Sc2OSe2 [No. 12] by diffusion Monte Carlo on cohesion (with LDA's fixed nodes) -> DMC cohesive energy 5.66 eV/atom